Within r2SCAN, ZrGaAlSi (I4/mmm) is found to have a net moment per formula unit of 0.00 μB. CeAgCd2 (Fm-3m) was studied in OFR2 (remark: other calculations of this phase find no net moment), where its net moment per formula unit equals 1.04 μB. Within r2SCAN, alpha-aluminum oxyhydroxide is found to have a net moment per formula unit of 0.00 μB. Within r2SCAN+U, FeP2TeO8 (P-1) is found to have a net moment per formula unit of 0.00 μB. Within r2SCAN, SrAl2Ge2 (P-3m1) is found to have a net moment per formula unit of 0.00 μB. Within HSE06, yttrium orthoferrite (#167) (remark: other calculations of this phase find no net moment) is found to have a net moment per formula unit of 5.00 μB. Within HSE06, Co2Ni7 (P-31m) is found to have a net moment per formula unit of 9.84 μB. TeMoN2Br2 (P-6m2) was studied in WC (remark: doubtful), where its net moment per formula unit equals 0.00 μB. SrLaFe₂O₆ (#8) was studied in r2SCAN+U (remark: the magnetic order is undecided), where its net moment per formula unit equals 0.00 μB. B2 MnPd was studied in SCAN (remark: not the ground state), where its net moment per formula unit equals 4.54 μB. Within r2SCAN+rVV10, half-Heusler FeTiTe is found to have a net moment per formula unit of 0.00 μB. TaCoAg₂Al₄ (#123) was studied in PBEsol (remark: another spin order may be lower), where its net moment per formula unit equals 1.69 μB. Cu₂Ta₄O₁₁ (#15) was studied in HSE06, where its net moment per formula unit equals 0.00 μB. Within r2SCAN+rVV10, CsAg2I3 (Cmcm) is found to have a net moment per formula unit of 0.00 μB. MgTaOsIr (F-43m) was studied in r2SCAN, where its net moment per formula unit equals 0.00 μB. Within LDA, MnFe₅Al₆ (#123) is found to have a net moment per formula unit of 4.81 μB. Within r2SCAN+rVV10, BiPtTiO₆ (#149) is found to have a net moment per formula unit of 0.00 μB. Zn3CrN4 (Pmn21) was studied in r2SCAN, where its net moment per formula unit equals 0.00 μB. Within HSEsol, Sr2TiFeO6 (P4/mmm) is found to have a net moment per formula unit of 4.0 μB. Within HSE06, LiRaTeF (#129) is found to have a net moment per formula unit of 0.00 μB. Within r2SCAN, BaNbS₃ (#221) is found to have a net moment per formula unit of 0.17 μB. Within r2SCAN, Ba6In2Sn (Immm) is found to have a net moment per formula unit of 0.47 μB. La₃GaHf₅Se₃S₁₀ (#12) was studied in r2SCAN, where its net moment per formula unit equals 0.00 μB. Within r2SCAN+rVV10, MgZn₄Te₅ (#156) is found to have a net moment per formula unit of 0.00 μB.